Within Boltzmann transport at a constant relaxation time (r2SCAN's bands fitted to HSE06's, with spin-orbit coupling), Sc2WB6 [P6/mmm] is found to have a thermopower of the undoped material at 600 K of -8 μV K⁻¹, an inertial (conductivity) effective mass at 600 K with 10²⁰ electrons/cm³ of 0.19 m_0, a constant-relaxation-time thermoelectric power for 10²⁰ electrons/cm³ at 600 K of -9 μV K⁻¹, a hole m*_cond at p = 10²⁰ cm⁻³ and 600 K of 0.41 m_0, a S (p-type, 10²⁰ cm⁻³, 600 K, constant τ) of -7 μV K⁻¹ and an n-type Fermi surface complexity factor Nv*K* at 10²⁰ cm⁻³ and 600 K of 8.6.